First-principles data

Task: estimate the r²SCAN result for Mo13Mn3 in Amm2.
Answer: bulk resistivity times mean free path along the axis where the product is largest 17.9 ×10⁻¹⁶ Ω m² and current spin polarization 2 %